According to r²SCAN+U, monoclinic AuHf2O5 (gold hafnium oxide) in P21/c has a net magnetic moment of 0.00 μB per formula unit.
According to DFT-PBE, tetragonal Na3CuMn2S4 (sodium copper manganese sulfide) in I-42m has a net moment m per formula unit of 0.00 μ_B.
According to DFT-PBEsol, Gd2GaAlO6 in C2/m (remark: another spin order may be lower) has a magnetic moment of 14.0 μB per formula unit.
According to r²SCAN+rVV10, orthorhombic CsBa2Sr(CN2)(N3)F4 in Cmme has a total spin moment of 0.00 μB/formula unit.
According to DFT (r2SCAN), rhombohedral intermetallic MnAu6Zn12 in R-3 has a magnetic moment of 3.90 μB/formula unit.
At the DFT (r2SCAN) level, CrGa5 in P-1 shows a net moment per formula unit of 0.00 μB.
According to DFT (r2SCAN), orthorhombic CaAl4As4S in Pmm2 has a total spin moment per formula unit of 0.00 μB.
At the DFT (r2SCAN) level, tetragonal Ti4ON4 in I4/mmm shows a magnetic moment per formula unit of 0.00 μB.
At the DFT (r2SCAN) level, hexagonal intermetallic CdZn6Al in P-6m2 shows a net moment per formula unit of 0.00 μB.
According to LDA (VWN), tetragonal intermetallic CoCu5Ni2 in I4/mmm (remark: another spin order may be lower) has a total magnetic moment of 1.50 μB per formula unit.
According to DFT-PBE, orthorhombic Ta5Fe3Ir2Sb5 (tantalum iron iridium antimonide) in Imm2 has a total magnetic moment of 0.46 μB per formula unit.
At the r²SCAN+D4 level, rhombohedral SeF6 in R-3 shows a total magnetic moment of 0.00 μB per formula unit.